First-principles data

When Fe2TiSi [Fm-3m] is calculated with r²SCAN, the elastic constant (C11) is 491 GPa, the elastic constant (C12) is 132 GPa and the elastic constant (C44) is 166 GPa.

We ran r²SCAN on Ti2MoAu [P4/mmm] and found that its elastic constant (C11) is 266 GPa, its elastic constant (C12) is 137 GPa, its elastic constant (C13) is 119 GPa, its elastic constant (C33) is 247 GPa, its elastic constant (C44) is 35.7 GPa and its elastic constant (C66) is 36.3 GPa.

When Cr3NiB2 [Fmm2] is calculated with r²SCAN, the elastic constant (C44) is 144 GPa, the elastic constant (C55) is 204 GPa and the elastic constant (C66) is 179 GPa.

We ran r²SCAN on Al10Si2O19 [Pm] and found that its elastic constant (C44) is 87.3 GPa, its elastic constant (C55) is 70.1 GPa, its elastic constant (C66) is 69.5 GPa, its elastic constant (C15) is 6.4 GPa, its elastic constant (C25) is -3.6 GPa and its elastic constant (C35) is 9.0 GPa.

When Zr2AuP (zirconium gold phosphide) [R-3m] is calculated with r²SCAN, the elastic constant (C11) is 192 GPa, the elastic constant (C12) is 82.5 GPa, the elastic constant (C13) is 109 GPa, the elastic constant (C33) is 188 GPa, the elastic constant (C44) is 83.4 GPa and the elastic constant (C14) is 35.6 GPa.

When ZrSi2 [Cmcm] is calculated with r²SCAN, the elastic constant (C11) is 249 GPa, the elastic constant (C12) is 77.2 GPa, the elastic constant (C13) is 87.0 GPa, the elastic constant (C22) is 187 GPa, the elastic constant (C23) is 67.6 GPa and the elastic constant (C33) is 297 GPa.

When C5H5NO3SZn [P21/c] is calculated with r2SCAN+rVV10, the elastic constant (C11) is 32.1 GPa, the elastic constant (C12) is 14.6 GPa, the elastic constant (C13) is 16.1 GPa, the elastic constant (C22) is 12.8 GPa, the elastic constant (C23) is 14.5 GPa and the elastic constant (C33) is 59.7 GPa.

We ran r²SCAN on Sc2InO (scandium indium oxide) [Cmcm] and found that its elastic constant (C44) is 47.5 GPa, its elastic constant (C55) is 101 GPa and its elastic constant (C66) is 50.2 GPa.

We ran r²SCAN on intermetallic Ca2YPt2 [P4/mbm] and found that its elastic constant (C11) is 113 GPa, its elastic constant (C12) is 69.2 GPa, its elastic constant (C13) is 49.8 GPa, its elastic constant (C33) is 82.5 GPa, its elastic constant (C44) is 33.4 GPa and its elastic constant (C66) is 32.1 GPa.

We ran r2SCAN+rVV10 and HSE06 on La3AlVSe7 (lanthanum aluminum vanadium selenide) [P63] and found that its elastic constant (C11) is 91.2 GPa, its elastic constant (C12) is 26.1 GPa, its elastic constant (C13) is 46.2 GPa, its elastic constant (C33) is 62.6 GPa and its elastic constant (C44) is 34.2 GPa.

We ran r²SCAN on intermetallic Nb3VMo [C2/m] and found that its elastic constant (C46) is -24.1 GPa.

When intermetallic Pt2ZnAl2 [P-3m1] is calculated with r²SCAN, the elastic constant (C11) is 236 GPa, the elastic constant (C12) is 122 GPa, the elastic constant (C13) is 116 GPa, the elastic constant (C33) is 264 GPa, the elastic constant (C44) is 72.3 GPa and the elastic constant (C14) is -18.3 GPa.

When LaRh2SnP (lanthanum rhodium tin phosphide) [P4/nmm] is calculated with r²SCAN, the elastic constant (C11) is 215 GPa, the elastic constant (C12) is 81.6 GPa, the elastic constant (C13) is 93.3 GPa, the elastic constant (C33) is 184 GPa, the elastic constant (C44) is 52.9 GPa and the elastic constant (C66) is 52.9 GPa.

We ran r²SCAN on intermetallic BaCa2LaNi [P4/mmm] and found that its elastic constant (C11) is 44.5 GPa, its elastic constant (C12) is 9.9 GPa, its elastic constant (C13) is 16.5 GPa, its elastic constant (C33) is 56.3 GPa, its elastic constant (C44) is 18.6 GPa and its elastic constant (C66) is 7.7 GPa.

We ran r²SCAN on Zn2GeSiN4 [P21] and found that its elastic constant (C11) is 362 GPa, its elastic constant (C12) is 93.6 GPa, its elastic constant (C13) is 138 GPa, its elastic constant (C22) is 413 GPa, its elastic constant (C23) is 105 GPa and its elastic constant (C33) is 348 GPa.

When HfTaNiSi2 (hafnium tantalum nickel silicide) [C2/m] is calculated with r²SCAN, the elastic constant (C44) is 137 GPa, the elastic constant (C55) is 112 GPa, the elastic constant (C66) is 118 GPa, the elastic constant (C15) is 9.9 GPa, the elastic constant (C25) is 3.0 GPa and the elastic constant (C35) is 4.2 GPa.